At the r2SCAN+rVV10 level, Bi2O2Se(112) covered by Li3P(10-11) shows an ideal work of separation of 1.29 J m⁻², a shortest film–substrate distance of 1.85 angstrom and an interfacial dipole energy of -0.82 eV.

At the r2SCAN+rVV10 level, Bi2O2S(021) covered by GeSe(100) shows an ideal work of separation of 0.49 J m⁻² and a shortest film–substrate distance of 1.92 angstrom.

At the r2SCAN+rVV10 level, Ru(10-11) covered by ThN(100) shows an ideal work of separation of 3.20 J m⁻², a shortest film–substrate distance of 2.51 angstrom and a contact potential difference of -2.66 eV.

According to r2SCAN+rVV10, AlInN2(010) [wurtzite (10-10)] covered by Pd2Si(0001) (remark: this method failed a lab check: work of separation) has an ideal work of separation of 2.74 J m⁻².

At the r2SCAN+rVV10 level, GaAs(110) covered by Fe(110) (remark: this method failed a lab check: work of separation) shows an ideal work of separation of 2.60 J m⁻².

At the r2SCAN+rVV10 level, GeSe(001) covered by monoclinic BiVO4(010) shows an ideal work of separation of 0.37 J m⁻², a shortest film–substrate distance of 1.97 angstrom and an interfacial dipole energy of 0.54 eV.

According to r2SCAN+rVV10, LiGa(111) covered by Nb3Te(111) has an ideal work of separation of 2.61 J m⁻², a shortest film–substrate distance of 2.66 angstrom and a contact potential difference of 0.466 eV.

At the r2SCAN+rVV10 level, KLaS2(0001) covered by Y5Si3(0001) (remark: this method failed a lab check: work of separation) shows an ideal work of separation of 1.10 J m⁻².

According to r2SCAN+rVV10, Sb2Te3(0001) covered by La2O2Te(102) has an ideal work of separation of 0.39 J m⁻², a shortest film–substrate distance of 3.52 angstrom and an interfacial dipole energy of -0.76 eV.

According to r2SCAN+rVV10, F-43m ZnTe(110) on Fm-3m LiCl(100) has an ideal work of separation of 0.18 J m⁻², a shortest film–substrate distance of 3.29 angstrom and an interfacial dipole energy of -0.06 eV.

According to r2SCAN+rVV10, CdZnTe2(100) [zincblende (110)] covered by hexagonal CdS(10-10) has an ideal work of separation of 0.310 J m⁻², a shortest film–substrate distance of 2.66 angstrom and an interfacial dipole energy of 0.340 eV.

At the r2SCAN+rVV10 level, Ba5Ta4O15(0001) covered by WSe2(0001) shows an ideal work of separation of 0.382 J m⁻², a shortest film–substrate distance of 3.45 angstrom and an interfacial dipole energy of 0.364 eV.

According to r2SCAN+rVV10, Na3AgO2(001) covered by Bi2TeO6(010) has an ideal work of separation of 0.84 J m⁻² and a shortest film–substrate distance of 2.23 angstrom.

At the r2SCAN+rVV10 level, NaHoS2(0001) covered by PbSe(111) shows an ideal work of separation of 0.76 J m⁻², a shortest film–substrate distance of 2.74 angstrom and an interfacial dipole energy of 1.95 eV.

At the r2SCAN+rVV10 level, Al(111) covered by Ni2Si(100) shows an ideal work of separation of 3.56 J m⁻², a shortest film–substrate distance of 2.30 angstrom and a contact potential difference of 0.444 eV.

According to r2SCAN+rVV10, R-3m LiPb(11-20) on P63/mmc SrIn2P2(0001) (remark: this method failed a lab check: work of separation) has an ideal work of separation of 1.44 J m⁻².

At the r2SCAN+rVV10 level, the interface between TiAl(101) and ZrC(001) (rock salt type) (remark: this method failed its lab check) shows an ideal work of separation of 2.57 J m⁻², a work of adhesion (limited to the metal's work of cohesion) of 2.57 J m⁻² and a contact angle (CA) of 75 °.

According to r2SCAN+rVV10, SnO2(100) covered by ErAuSn(110) has an ideal work of separation of 2.15 J m⁻², a shortest film–substrate distance of 2.09 angstrom and an interfacial dipole energy of -1.68 eV.

According to r2SCAN+rVV10, Pb2ZrTiO6(110) [perovskite (100)] covered by TiCoSb(100) has an ideal work of separation of 1.95 J m⁻², a shortest film–substrate distance of 1.90 angstrom and an interfacial dipole energy of 0.974 eV.

At the r2SCAN+rVV10 level, Ta(111) covered by Ta2C(0001) shows an ideal work of separation of 4.56 J m⁻², a shortest film–substrate distance of 2.59 angstrom and a contact potential difference of 1.11 eV.

At the r2SCAN+rVV10 level, ZrOS(110) covered by InGaSb2(100) [zincblende (110)] shows an ideal work of separation of 0.48 J m⁻², a shortest film–substrate distance of 2.48 angstrom and an interfacial dipole energy of -0.03 eV.

According to r2SCAN+rVV10, C2/m Al2O3(100) on I-42d CuInTe2(001) has an ideal work of separation of 0.17 J m⁻², a shortest film–substrate distance of 3.20 angstrom and an interfacial dipole energy of -0.01 eV.

According to r2SCAN+rVV10, CuInO2(11-20) covered by Pt(100) (remark: this method failed a lab check: work of separation) has an ideal work of separation of 1.95 J m⁻².

At the r2SCAN+rVV10 level, I41/amd Sn(110) on R-3m Ba2NF(10-14) (remark: this method failed a lab check: work of separation) shows an ideal work of separation of 1.13 J m⁻².

At the r2SCAN+rVV10 level, Gd2O3(110) covered by Rh2O3(010) shows an ideal work of separation of 1.99 J m⁻², a shortest film–substrate distance of 2.08 angstrom and an interfacial dipole energy of 2.12 eV.

At the r2SCAN+rVV10 level, TiN(100) covered by ErMg(100) shows an ideal work of separation of 1.96 J m⁻², a shortest film–substrate distance of 2.30 angstrom and a contact potential difference of 0.278 eV.

According to r2SCAN+rVV10, AgAlS2(101) covered by cubic CdSe(110) has an ideal work of separation of 0.74 J m⁻², a shortest film–substrate distance of 2.37 angstrom and an interfacial dipole energy of -0.42 eV.

At the r2SCAN+rVV10 level, NaScO2(10-14) covered by TiC(100) (remark: this method failed a lab check: work of separation) shows an ideal work of separation of 0.57 J m⁻².

At the r2SCAN+rVV10 level, CaF2(110) covered by Ga2Se3(010) shows an ideal work of separation of 0.78 J m⁻², a shortest film–substrate distance of 1.90 angstrom and an interfacial dipole energy of 1.94 eV.

At the r2SCAN+rVV10 level, the interface between Mg(0001) and W-terminated WC(0001) (tungsten carbide type) shows an ideal work of separation of 2.55 J m⁻², a work of adhesion (limited to the metal's work of cohesion) of 1.33 J m⁻², a contact angle (CA) of 0 ° and an interfacial distance of 2.49 angstrom.

According to r2SCAN+rVV10, Ga2Te5(100) covered by La2O2Se(0001) has an ideal work of separation of 0.27 J m⁻², a shortest film–substrate distance of 3.33 angstrom and an interfacial dipole energy of -0.07 eV.

According to r2SCAN+rVV10, MoSe2(0001) covered by Mg2SiO4(100) has an ideal work of separation of 0.452 J m⁻², a shortest film–substrate distance of 2.70 angstrom and an interfacial dipole energy of 0.0306 eV.